DFT results

Calculations on Ca2GaNbO6 (I4/m) with PBEsol yield a static dielectric constant of 41.6. With r2SCAN+U and HSE06, we obtain for VSiF6 (R-3) a static dielectric constant of 4.1. Calculations on Ba2Zn(BO3)2 (C2/m) with r²SCAN yield a static dielectric constant of 13.7. Calculations on BS (boron monosulfide) (P-3m1) with r2SCAN and r2SCAN+rVV10 yield a static dielectric constant of 6.3.